Calculated properties

1. orthorhombic Mo₂O₃F (space group Cmcm): r2SCAN+U plasma frequency ω_p 1.22 eV, Fermi velocity v_F (rms) 2.84 ×10⁵ m/s, electrical resistivity times electron MFP 103 ×10⁻¹⁶ Ω m², minimum unscreened plasma frequency 0.62 eV, largest principal value of ω_p 1.77 eV, resistivity scaling figure of merit ρλ for the best axis 57.7 ×10⁻¹⁶ Ω m²
2. orthorhombic CsRb₂CdF₅ (space group Immm): DFT-PBEsol mean atomic volume 21 Å³ per atom
3. orthorhombic Rb₂TaPd₃S₆ (space group Fmmm): DFT-r2SCAN mean Bader effective charge Q_B of Rb 0.85 e, mean Bader effective charge Q_B of Pd 0.26 e, mean Bader effective charge Q_B of Ta 2.10 e, mean Bader effective charge Q_B of S -0.76 e
4. Ag(111)/Cu₂O(111) stack: r2SCAN+rVV10 (remark: this method failed a lab check: a work of adhesion's change between two substrates) reversible work per unit area to separate the interface into two free surfaces 1.59 J m-2, W_adh (upper limit 2 × metal surface energy) 1.59 J m-2, equilibrium contact angle 73.4 degrees
5. rhombohedral potassium tetracyanidocuprate(I) (space group R3c): DFT-r2SCAN ion-clamped dielectric constant 2.49, ionic permittivity 3.47, index of refraction 1.58, birefringence Δn 0.009, sub-bandgap reflectance 0.050, electronic part of the polarisability (α_el) 18.1 Å³ per formula unit; vs measured: refractive index = 1.5215 (at 589 nm, 298 K)
6. hexagonal Mg₃Pd₂AgIn₃ (space group P6̄2m): DFT-r2SCAN 400–700 nm absorption cross section per volume of a sphere in water in the small-particle limit 16 μm²/μm³, 700–1350 nm absorption cross section per volume of a sphere in water in the small-particle limit 3.2 μm²/μm³
7. trigonal AcHgIO₆ (space group P312): DFT-r2SCAN (remark: has imaginary modes) most imaginary phonon frequency -31 cm⁻¹, phonon cut-off frequency ν_max 711 cm⁻¹, highest Γ-point LO phonon wavenumber 711 cm⁻¹
8. monoclinic ScHf₃Si₄ (space group Pm): DFT-r2SCAN computed band gap with SOC 0.00 eV
9. Y6MgSi2S14 (space group P3): DFT-r2SCAN mean Bader effective charge Q_B of Y 2.06 e, mean Bader effective charge Q_B of Mg 1.69 e, mean Bader effective charge Q_B of Si 2.72 e, mean Bader effective charge Q_B of S -1.39 e
10. CeTeCl (space group Pnma): r2SCAN+rVV10 B_0 62 GPa
11. tetragonal La₂ZnSb₄ (space group P4̄m2): r2SCAN+rVV10 ΔH_f -0.9 eV/atom
12. trigonal RbHoMgCl₆ (space group P3̄1c): DFT-HSE06 (remark: 4f levels left out) computed E_g 6.9 eV
13. hexagonal LaNiIn (space group P6̄2m): DFT-PBEsol ΔH_f -0.5 eV/atom
14. CoPtGe (space group P21/m): DFT-r2SCAN ΔH_f -0.2 eV/atom
15. trigonal CdIr₂Sn₂ (space group P3̄m1): PBEsol+SOC near-Fermi-level density of states (DOS, window half-width ≈ 0.2 eV) 0.457 states/eV per atom
16. (La₀.₇₅Lu₀.₂₅)₂O₃ (space group Ia3̄), substitutionally disordered alloy: DFT-HSE06 computed E_g 4.8 eV